First-principles data

Hf5Al3N [No. 193] by r2SCAN+rVV10 -> r2SCAN+rVV10 work of adhesion to MgO(001) 1.26 J/m^2